Calculated properties

formula, symmetry, method, result
ReO3-type ScF3, -, r²SCAN, unit cell volume (Z = 1) 66.00 Å³; volume per atom 16.50 Å³
Ga7PSb6, I-4m2, BEEF-vdW, unit-cell volume 814.6 Å³; number of formula units Z 2
monoclinic InGaAlP3, Cm, MACE-MPA-0 (machine-learned potential), cell volume V 272.0 Å³; number of formula units Z 2
monoclinic Ir4Mg4AlB, C2/m, GGA-PBEsol, cell volume 312.1 Å³; number of formula units Z 2; volume per atom 15.61 Å³
matlockite-type BaFI, -, PET-OMAD-S (machine-learned potential), cell volume V 167.9 Å³; number of atoms in the cell 6
triclinic Al2SeSCl2, P-1, LDA, conventional cell volume (Z = 2) 278.7 Å³
HfSe2Br2, C2/m, BEEF-vdW, unit cell volume 601.2 Å³; number of atoms in the cell 20; volume per atom 30.06 Å³
orthorhombic Sc2Pt, Pnma, r²SCAN, volume of the conventional unit cell (Z = 4) 244.2 Å³
trigonal SrMg5P4, P-3m1, rMS-RPBEl, cell volume V 218.6 Å³; number of atoms in the cell 10; volume per atom 21.86 Å³
orthorhombic BeCu2Br2Cl2, Fmm2, GGA-PBEsol, volume of the conventional unit cell (Z = 4) 590.8 Å³
Na2SnZrSe3S, Pm, HSE, cell volume (8 atoms) 194.7 Å³
rhombohedral Ba2BiTaO6, -, r2SCAN+rVV10, conventional cell volume (hexagonal axes) 469.5 Å³; number of atoms in the cell 30